Fe3Pt6MnNi2 (#12) by HSE06 (remark: not the ground state) -> cell volume (24 atoms) 339.4 Å³
LiLa2AuO2Te2 (#115) by PBEsol -> cell volume V 167.0 Å³, number of formula units Z 1
WAl2 (#63) by LAK -> unit-cell volume (Z = 4) 183.1 Å³
HgPbSe2 (P3m1) by PBEsol -> volume of the conventional unit cell (Z = 1) 133.3 Å³
Cu3AsSe2S2 (#35) by LDA -> unit cell volume 305.4 Å³, number of atoms in the cell 16
KNa4CuO2Se (#123) by r2SCAN+rVV10 -> conventional cell volume (Z = 1) 183.6 Å³
NbInO2 (#166) by vdW-DF-C09 -> volume of the conventional unit cell (hexagonal axes) 170.5 Å³, number of atoms in the cell 12, volume per atom 14.21 Å³
Mg3HgTe4 (#215) by HSE06 -> volume of the unit cell 272.7 Å³, number of atoms in the cell 8, volume per atom 34.08 Å³
Ca4AsBiO (#107) by LDA -> cell volume (Z = 2) 328.9 Å³
Sn2GeSi (Pmm2) by mBEEF -> unit cell volume 111.0 Å³, number of atoms in the cell 4, volume per atom 27.75 Å³
TaVO4 (#47) by PET-OMat-S (machine-learned potential) -> cell volume (Z = 2) 139.3 Å³
Zn2Mo3O8 (#186) by r2SCAN -> unit cell volume 286.3 Å³, number of atoms in the cell 26, volume per atom 11.01 Å³
NbO (#221) by r2SCAN -> unit cell volume (6 atoms) 75.01 Å³, volume per atom 12.50 Å³
Zn2AlCr3Se8 (#166) by r2SCAN -> conventional cell volume (hexagonal axes) 880.3 Å³, number of atoms in the cell 42
K4PbF6 (#167) by r2SCAN -> unit cell volume (hexagonal axes) 1274 Å³, number of atoms in the cell 66
Nb2CoIr3 (#12) by r2SCAN (remark: doubtful) -> unit cell volume (Z = 2) 182.2 Å³
SrAuBi (#194) by WC -> conventional cell volume 174.9 Å³, number of formula units Z 2, volume per atom 29.14 Å³
La4YCu5 (#123) by PBEsol -> unit-cell volume (10 atoms) 224.2 Å³
B20 RhSi by PET-OMAD-S (machine-learned potential) -> cell volume 101.8 Å³, number of atoms in the cell 8
anatase TiO2 by r2SCAN -> volume of the conventional unit cell 136.8 Å³, number of atoms in the cell 12
SrSbBiO6 (#149) by PET-OMat-S (machine-learned potential) -> unit cell volume 143.2 Å³, number of formula units Z 1
CuHgO2 (#14) by r2SCAN+U -> cell volume 103.9 Å³, number of atoms in the cell 8
WSSe (#6) by PET-MAD-S 1.6+D3(BJ) (machine-learned potential) -> conventional cell volume 232.2 Å³, number of formula units Z 4
Rh2ZnIn5 (P42/m) by r2SCAN -> unit-cell volume (16 atoms) 343.2 Å³